DFT results

When ordered Zr₀.₅Ti₀.₅AuAl (C2/m) is calculated with PET-OMat-S (machine-learned potential), the cell volume V (12 atoms) is 210.1 Å³.